Calculations on orthorhombic PdBiAgS3 (P2_12_12_1) with r2SCAN shifted to the HSE06 gap yield a refractive index at 589 nm (along a) of 3.26, a refractive index at 589 nm (along b) of 4.04 and a refractive index at 589 nm (along c) of 4.48.

Calculations on monoclinic RuBiS (P2_1/c) (at 600 K) with r2SCAN yield a median free path (heat carriers) of 130 nm, a median speed (heat carriers) of 2.7 km/s and a median lifetime (heat carriers) of 40 ps.

Calculations on tetragonal Pd6NiMn (P4/mmm) with r2SCAN yield a density of 10.8 g/cm³.

With r2SCAN, we obtain for BaMgSn2 (Pnma) a states at Fermi level with spin-orbit coupling of 0.16 per eV per atom.

Calculations on tetragonal FeCu2GeSe4 (I-42m) with r2SCAN and PBEsol+U yield an elastic constant (C11) of 91.5 GPa, an elastic constant (C12) of 60.9 GPa, an elastic constant (C13) of 55.1 GPa, an elastic constant (C33) of 89.6 GPa, an elastic constant (C44) of 37.1 GPa and an elastic constant (C66) of 41.9 GPa.

With r2SCAN, we obtain for monoclinic NiNb2S4 (C2/m) a volume of 16.8 Å³/atom.

Calculations on tetragonal Ga2CuPdLa (I-4m2) with r2SCAN yield an absorption of a small sphere in water (400 to 700 nm) of 28 μm²/μm³ and an absorption of a small sphere in water (700 to 1350 nm) of 5.5 μm²/μm³.

With DD-RSH-CAM with spin-orbit coupling, we obtain for triclinic Ti3Y4O12 (P-1) a calculated band gap of 5.59 eV.

With r2SCAN, we obtain for orthorhombic Au3PdY2 (Pmm2) a density of 11.2 g/cm³.

With r2SCAN, we obtain for tetragonal SnRh2LaAs (P4/nmm) a field gradient Vzz (La) of -2.69 ×10²¹ V/m², a field gradient's asymmetry (La) of 0.00, a quadrupole coupling size (La) of 13.4 MHz, a highest NQR line (La) of 2.87 MHz, a field gradient Vzz (Sn) of -3.69 ×10²¹ V/m² and a field gradient's asymmetry (Sn) of 0.00.

With r2SCAN, we obtain for tetragonal PdNiCo (I4mm) a field gradient Vzz (Co) of -2.72 ×10²¹ V/m², a field gradient's asymmetry (Co) of 0.00, a quadrupole coupling size (Co) of 27.6 MHz, a highest NQR line (Co) of 5.92 MHz, a field gradient Vzz (Ni) of -2.04 ×10²¹ V/m² and a field gradient's asymmetry (Ni) of 0.00.

With PBEsol, we obtain for alpha-AlAgO2 a calculated smallest direct gap of 2.811 eV.

With r2SCAN, we obtain for the Se 3d level in monoclinic Nb2Se3 (P2_1/m) (reference: 2H-NbSe2, in space group 194) a binding energy from the Fermi level of 53.99 eV, a binding energy shift of 0.89 eV, an initial state part of the shift of 0.73 eV and a screening part of the shift of 0.15 eV.

With r2SCAN+rVV10, we obtain for tetragonal BiOI (P4/nmm) a gap slope with pressure of 41.6 meV/GPa, a calculated gap slope with log volume of -1.17 eV and a hydrostatic bulk modulus of 28.2 GPa.

Calculations on orthorhombic In2Ca3O6 (Pmc2_1) with r2SCAN (remark: signs depend on the cell's orientation) yield a piezoelectric strain coefficient (d15) of 0.3 pC/N, a piezoelectric strain coefficient (d24) of -1.4 pC/N, a piezoelectric strain coefficient (d31) of 2.0 pC/N, a piezoelectric strain coefficient (d32) of 0.3 pC/N and a piezoelectric strain coefficient (d33) of -6.8 pC/N.

With r2SCAN+rVV10, we obtain for trigonal Ta3SeBr6Cl (P3m1) an exfoliation energy of 16.3 meV/Å², an exfoliation energy of 64 meV/atom, a layer step in vacuum level of 0.75 eV, a layer thickness between outermost nuclei of 3.62 Å and a layer strain when freed of 0.0 %.